When ordered GaSe<sub>0.75</sub>S<sub>0.25</sub> (space group P6<sub>3</sub>mc, No. 186) is calculated with r2SCAN+rVV10, the E<sub>hull</sub> is 8 meV atom⁻¹, the cohesion energy is 3.61 eV per atom and the density is 4.78 g/cm3.

We ran r2SCAN+U on Ba<sub>3</sub>Ti<sub>2</sub>MoO<sub>9</sub> (space group C2/m, No. 12) and found that its E<sub>hull</sub> is 4 meV atom⁻¹ and its density is 6.34 g/cm3.